Computed values

Task: estimate the r2SCAN result for monoclinic Sr2AgPdNi2Au6 (space group C2).
Answer: conventional cell volume 468.8 Å³ and number of formula units Z 2

Task: estimate the SevenNet-l3i5 (machine-learned potential) result for trigonal SnGe2S3 (space group P3m1) (remark: doubtful: it relaxed to a cell whose proportions differ from the given one's by over 8%).
Answer: cell volume V 140.8 Å³ and number of atoms in the cell 6